## Ca2InN [Cmcm]
r2SCAN meta-GGA results
principal component of the electric field gradient at the indium site: 14.4 ×10²¹ V/m²
EFG asymmetry parameter η at the In site: 0.28
magnitude of the In quadrupole coupling constant: 270 MHz
highest ν_NQR(In): 44.6 MHz
principal component of the electric field gradient at the nitrogen site: 1.71 ×10²¹ V/m²
EFG asymmetry parameter η at the N site: 0.77

## ZnAu2Cl8 [C2/c]
r2SCAN+rVV10 results
mean Bader basin volume V_Bader of Zn: 10.3 Å^3
mean Bader basin volume V_Bader of Au: 19.0 Å^3
mean Bader basin volume V_Bader of Cl: 27.6 Å^3

## stannite Cu₂CoSnS₄
r2SCAN meta-GGA results
formation enthalpy: -0.47 eV atom⁻¹

## In₂Ti₂O₇ [C2/m], antisite Ti on the In sublattice (Ti_In)
r2SCAN with HSE06 band edges results
remark: further charges may be stable
(+1/0) thermodynamic transition level above the valence band edge: 3.94 eV
(+1/0) thermodynamic transition level below the conduction band edge: 0.92 eV

## Sn₂Mo₂S₅Se₃ [Cm], P replacing S (P_S) (next to 3 Sn), 1-in-15 replacement
r2SCAN+D3(BJ) results
remark: doubtful
net magnetic moment of the simulation cell (spin only): 0.333 Bohr magnetons
largest local spin magnetic moment μ_spin: 0.157 Bohr magnetons

## Zr₂Ag₂In₃Sn [Fmmm]
r2SCAN meta-GGA results
formation enthalpy: -0.31 eV atom⁻¹

## ordered Mg₀.₅Cd₀.₅Se(100) [P-4m2], CdSe-terminated, with MgSe beneath, from the bulk band edges
r2SCAN+rVV10 results
valence band maximum below the vacuum level: 6.43 eV

## MnTiO₄ [Cccm]
r2SCAN+U results
electron effective mass along the c axis: 1.7 m_e
electron m* (∥ a): 2.6 m_e
electron mass parallel to the b-axis: 11 m_e